DFT results

Calculations on rhombohedral KLuO2 (R-3m) with HSE06 (remark: without LO-TO splitting) yield a top zone-centre optical mode of 501 cm^-1.
Calculations on Ba3GeO(010) deposited on SiO2(001) (I-42d) with r²SCAN+rVV10 yield a minimum distance across the interface d_min of 1.59 Å and an interface dipole potential step ΔV of -2.60 eV.
With r²SCAN, we obtain for monoclinic Au7Ca2Ga2 (C2/m) an electric field gradient (EFG) V_zz at calcium nuclei of 3.29 ×10²¹ V/m², an electric field gradient asymmetry η at the calcium nucleus of 0.29, a Ca quadrupolar coupling constant C_Q (absolute value) of 3.24 MHz, a highest NQR transition frequency for Ca of 0.689 MHz, an electric field gradient (EFG) V_zz at gallium nuclei of 9.97 ×10²¹ V/m² and an electric field gradient asymmetry η at the gallium nucleus of 0.07.
With r²SCAN, we obtain for the (10-11) surface of akimotoite (MgSiO3) (R-3) (ending in O over Si) a position of filled surface states above the valence band edge of 0.73 eV, an energy separation of unfilled surface states below the conduction-band bottom of 1.05 eV and a mean in-plane tensile surface stress of -0.2 N/m.
With GW (G₀W₀@r²SCAN), we obtain for tetragonal As2O8ScY (I-4m2) a calculated minimum direct energy gap of 6.96 eV, a Z(VBM) of 0.78, a spectral weight of the quasiparticle peak at the CBM of 0.82, a calculated band gap including spin-orbit coupling of 6.96 eV and a calculated smallest direct gap including spin–orbit coupling (SOC) of 6.96 eV.
Calculations on Cu7Al3 (C2/m) with r²SCAN yield an atomic volume of 12 Å^3/atom.
With PBEsol, we obtain for monoclinic AlCo2NiPt2 (C2/m) (uniaxial strain ε = -3% along [001]) a longest center-to-vertex distance in the Al coordination polyhedron of 2.658 Å and an average Poisson strain of 0.873 %.
With HSE06+D3(BJ), we obtain for monoclinic IBr (iodine monobromide) (P21/c) (remark: doubtful: it relaxed to a cell whose proportions differ from the given one's by over 8%) a lowest zone-centre optic mode frequency (negative when imaginary) of 18.81 cm^-1.
With GFN1-xTB (tight binding), we obtain for Ga5P4As (Imm2) a lowest zone-centre optic mode frequency (negative when imaginary) of 63.69 cm^-1.
Calculations on monoclinic Ce2Cl3H (C2/m) with HSE06 yield a calculated band gap E_g of 0.0 eV.
Calculations on triclinic C17H13N3O (P-1) with r²SCAN+rVV10 shifted to the HSE06 gap yield a n (λ = 589 nm, E at 26° to a) of 1.75, a refractive index n for 589 nm light polarised at 36° to the c axis of 1.81 and a refractive index n for 589 nm light polarised at 54° to the c axis of 2.08.
With HSE06, we obtain for a H–Mg defect pair (H_i–Mg_Si) in alpha-quartz silica an E_b for (Mg_Si–H_i)⁰ from Mg_Si⁻¹ + H_i⁺¹ (positive if bound) of 2.41 eV and an E_b for (Mg_Si–H_i)⁻¹ from Mg_Si⁻² + H_i⁺¹ (positive if bound) of 3.50 eV.